Crystal; Space group; Method; Remark; Result
PdLi2O2; Immm; r2SCAN meta-GGA; -; "volume of the conventional unit cell 103.4 Å³; number of atoms in the cell 10; volume per atom 10.34 Å³"
GaV2N MAX phase; -; DFT (PBEsol); -; "conventional cell volume (8 atoms) 91.85 Å³; volume per atom 11.48 Å³"
ThTe3; Cmcm; r2SCAN+rVV10; -; "conventional cell volume (16 atoms) 510.1 Å³; volume per atom 31.88 Å³"
GaCo3Sc2; P6_3/mmc; HSE06 hybrid DFT; doubtful: the cells may be in different spin or electronic states, so their differences needn't come from the stated change; volume of the unit cell (12 atoms) 165.7 Å³
Ni3Sb2S2; I2_13; r2SCAN meta-GGA; -; "unit cell volume (28 atoms) 480.5 Å³; volume per atom 17.16 Å³"
Zn2SO; Cm; DFT (PBEsol); -; "unit cell volume (Z = 6) 363.3 Å³; volume per atom 15.14 Å³"
NiCo2Fe3Ge3; Amm2; DFT (PBEsol); -; "unit cell volume 216.9 Å³; number of formula units Z 2"
rock-salt LuS; Fm-3m; PBE+D3(BJ); -; "cell volume 150.4 Å³; number of atoms in the cell 8"
Sc2OSe2; C2/m; r2SCAN meta-GGA; -; "unit cell volume 405.6 Å³; number of formula units Z 4"
Mg2PBr; Pna2_1; r2SCAN meta-GGA; -; "cell volume 432.2 Å³; number of atoms in the cell 16"
In2Al2P3As; Cm; DFT (PBEsol); -; cell volume V (16 atoms) 375.0 Å³
RuW; Amm2; MACE-MPA-0 (machine-learned potential); -; "unit cell volume 179.7 Å³; number of formula units Z 6; volume per atom 14.97 Å³"